DFT results

We ran rev-vdW-DF2 on substitutional Ga on the Al site in Pt2PdAl (space group P4/mbm) (1 in every 8 substituted) (remark: doubtful: it includes the strain energy of another functional's geometry) and found that its ΔE_sub is 0.9 eV. We ran r²SCAN on Pb substituting for Pt (next to 6 Bi) in Pt2Bi3Te (space group P-3) (1 in 12) (remark: doubtful) and found that its ΔE_sub is 1.7 eV. When substitutional Cd on the Al site (4-fold site) in brownmillerite-type Ca2Al2O5 (1 in every 8 substituted) is calculated with LDA (remark: doubtful: it includes the strain energy of another functional's geometry), the ΔE_sub is 7.4 eV. We ran r2SCAN+SOC on Hg substituting for In (next to 1 P and 3 Sb) in In3Ga3PSb5 (space group Cm) (1 in 9) (remark: doubtful: it includes the strain energy of another functional's geometry) and found that its ΔE_sub is 0.7 eV.